Calculated properties

We ran DFT (r2SCAN) on K2LiWSb3O12 (P312) (temperature: 300) and found that its four-phonon scattering fraction for heat-carrying modes at 300 K from the Boltzmann transport equation with r2SCAN is 9 % and its phonon MFP at 50% of cumulative κ_L at 300 K from the Boltzmann transport equation with r2SCAN is 13.6 nm.
We ran DFT (r2SCAN) on boron trioxide-I and found that its four-phonon scattering fraction for heat-carrying modes at 300 K from the Boltzmann transport equation with r2SCAN is 13 %.
When ThNF (R-3m) (temperature: 300) is calculated with DFT (r2SCAN), the four-phonon scattering fraction for heat-carrying modes at 300 K from the Boltzmann transport equation with r2SCAN is 4 % and the phonon MFP at 50% of cumulative κ_L at 300 K from the Boltzmann transport equation with r2SCAN is 37.3 nm.
We ran DFT (r2SCAN) on CuGaGe2P4 (I-4) (temperature: 300) and found that its four-phonon scattering fraction for heat-carrying modes at 300 K from the Boltzmann transport equation with r2SCAN is 10 %, its phonon MFP at 50% of cumulative κ_L at 300 K from the Boltzmann transport equation with r2SCAN is 397.6 nm and its κ_L(isotopically pure)/κ_L(natural) − 1 (r2SCAN, 300 K) is 8.3 %.
We ran DFT (r2SCAN) on PbTeS3 (P212121) (temperature: 300) and found that its four-phonon scattering fraction for heat-carrying modes at 300 K from the Boltzmann transport equation with r2SCAN is 17 % and its phonon MFP at 50% of cumulative κ_L at 300 K from the Boltzmann transport equation with r2SCAN is 3.9 nm.
We ran DFT (r2SCAN) on Cs3CuTiSe4 (P2/c) (temperature: 300) and found that its four-phonon scattering fraction for heat-carrying modes at 300 K from the Boltzmann transport equation with r2SCAN is 16 % and its phonon MFP at 50% of cumulative κ_L at 300 K from the Boltzmann transport equation with r2SCAN is 4.8 nm.
We ran DFT (r2SCAN) on CaZnNI (Cmcm) (temperature: 300) and found that its four-phonon scattering fraction for heat-carrying modes at 300 K from the Boltzmann transport equation with r2SCAN is 16 % and its phonon MFP at 50% of cumulative κ_L at 300 K from the Boltzmann transport equation with r2SCAN is 25.7 nm.
When BaB8O6 (C2/m) (temperature: 300) is calculated with DFT (r2SCAN), the four-phonon scattering fraction for heat-carrying modes at 300 K from the Boltzmann transport equation with r2SCAN is 20 % and the phonon MFP at 50% of cumulative κ_L at 300 K from the Boltzmann transport equation with r2SCAN is 7.7 nm.